r²SCAN+rVV10 gives La3BiO7 (Cmcm) a conventional cell volume (44 atoms) of 697.0 Å³.